Computed values

hexagonal calcium platinum antimonide Ca6PtSb2 (P-62m); r²SCAN+rVV10; energy above hull 47 meV/atom; cohesive energy 3.71 eV/atom; states at Fermi level 0.46 per eV per atom; unenhanced Sommerfeld coefficient 9.72 mJ/(mol K²); density 4.29 g/cm³; formation energy with spin-orbit coupling -0.931 eV/atom
NiPt3 (P4/nmm); PBEsol+DMFT; electronic heat capacity coefficient γ 22.260 mJ/(mol K²)